[r²SCAN] BaBO2(OH) in P21/c: energy above the convex hull = 7 meV per atom, cohesive energy of the solid = 5.70 eV/atom, theoretical density = 3.95 g/cm³
[r²SCAN] Ba20Ru11IrO48 in Pm, 193Ir Mössbauer spectrum: Ir isomer shift δ (vs. Ir metal) = -0.75 mm/s
[r2SCAN+rVV10] Tl2ErBiS4 in P2/m (remark: 4f levels left out): energy above the convex hull = 1 meV per atom, theoretical density = 7.29 g/cm³, ΔH_f (incl. SOC) = -1.051 eV/atom
[r²SCAN] Co4Ni7Ir in P-1: d(log moment)/d(log volume) = 0.66, bulk modulus under hydrostatic loading = 227 GPa